* pyromorphite (lead chlorophosphate): r²SCAN, corrected for spin-orbit coupling E_f -1.96 eV atom⁻¹
* Sn2CdHgSb4 (space group I-4): r²SCAN+rVV10 E_f -0.01 eV atom⁻¹
* BiZnCa2As (space group P2_1/m): r²SCAN+rVV10 E_f -0.92 eV atom⁻¹
* La8Ge3Te4S (space group R-3m): r²SCAN+rVV10 E_f -1.68 eV atom⁻¹
* Cu2MnIn (space group Fm-3m): r²SCAN0 E_f -0.15 eV atom⁻¹
* BaSe3 (barium triselenide) (space group Pc): PET-OMAD-S (machine-learned potential) (remark: doubtful) E_f -1.02 eV atom⁻¹
* NiOCl (space group Pmmn): r²SCAN+U+rVV10 E_f -0.78 eV atom⁻¹
* VBaBr6 (space group R-3): PBEsol E_f -1.43 eV atom⁻¹
* Ce3LiNa2S6 (space group C2/m): HSE06 E_f -2.22 eV atom⁻¹
* NbMnRa2O6 (space group I4/mmm): r²SCAN+U E_f -2.90 eV atom⁻¹
* Ti3Co4 (space group I4/mmm): SevenNet-l3i5 (machine-learned potential) (remark: doubtful: it relaxed to a cell whose proportions differ from the given one's by over 8%) E_f -0.28 eV atom⁻¹
* CuCaF4 (space group Cmc2_1): r²SCAN+U E_f -3.00 eV atom⁻¹
* Sr2OBrCl (space group C2/m): r²SCAN+rVV10 E_f -2.79 eV atom⁻¹
* π-gadolinium borate (space group C2/c): r2SCAN E_f -3.31 eV atom⁻¹
* CoFe7 (space group Pmmm): HSE06 (remark: doubtful: it includes the strain energy of another functional's geometry) E_f -0.02 eV atom⁻¹
* Mn2TlRb2Cl7 (space group I4/mmm): r²SCAN+U+rVV10 E_f -1.80 eV atom⁻¹
* Sn3SrSe4 (space group Pm-3m): LDA E_f -0.85 eV atom⁻¹
* BaHTeI (space group P63mc): LAK E_f -1.22 eV atom⁻¹
* CsB3O5 (cesium triborate) (space group P2_12_12_1): BLYP E_f -2.52 eV atom⁻¹
* Zr2N (space group I4_1/amd), NM calculation: r2SCAN E_f -1.38 eV atom⁻¹
* Zn3LaSi (space group I4mm): r2SCAN E_f -0.50 eV atom⁻¹
* chalcopyrite-type zinc germanium phosphide: HSE06+D3 E_f -0.26 eV atom⁻¹; vs measured: formation enthalpy = -96.7 kJ/mol
* Er2CCl2 (space group P-3m1): r²SCAN+D3(BJ) E_f -1.75 eV atom⁻¹
* Al2CuSbSe2 (space group I-4m2): WC (remark: doubtful: it includes the strain energy of another functional's geometry) E_f -0.37 eV atom⁻¹
* BeLiNaS2 (space group P3m1): r²SCAN+rVV10 E_f -1.27 eV atom⁻¹
* Sn2OIF (space group Cccm): MS2 E_f -1.34 eV atom⁻¹
* Ga3ZnON3 (space group P1): r2SCAN E_f -0.87 eV atom⁻¹
* Ta4Ge3P (space group R-3m): LDA (remark: doubtful: it includes the strain energy of another functional's geometry) E_f -0.13 eV atom⁻¹
* MgBaSbH (space group P4/nmm): HSE06 E_f -0.84 eV atom⁻¹
* Cs2NaScH6 (space group Fm-3m): r2SCAN E_f -0.38 eV atom⁻¹
* Pt9Nb2Mg (space group P4/mmm): r2SCAN E_f -0.71 eV atom⁻¹
* IrIn2 (space group I4/mcm): HSE06 E_f -0.27 eV atom⁻¹